| compound | space group | method | result |
|---|---|---|---|
| BBa2Cl17Zr6 | I4/m | r²SCAN+rVV10 | unit-cell volume 1286 Å³; number of formula units Z 2 |
| CoPSc2 | Amm2 | GGA-PBEsol | unit-cell volume 127.8 Å³; number of formula units Z 2; volume per atom 15.98 Å³ |
| Ti10Si3As3 | P-62m | r²SCAN | unit-cell volume 248.5 Å³; number of atoms in the cell 16 |
| AsRb | Cmcm | LDA | unit-cell volume (8 atoms) 259.3 Å³; volume per atom 32.41 Å³ |
| AsBaPd | P-6m2 | HSE | unit-cell volume 78.20 Å³; number of atoms in the cell 3 |
| RuSi2 | Fm-3m | r²SCAN | unit-cell volume 179.0 Å³; number of formula units Z 4; volume per atom 14.91 Å³ |
| Hf3N4Zr | Pm-3m | r²SCAN | unit-cell volume 93.63 Å³; number of atoms in the cell 8 |
| Ca5CdO6 | C2/m | r²SCAN | unit-cell volume (Z = 2) 326.6 Å³ |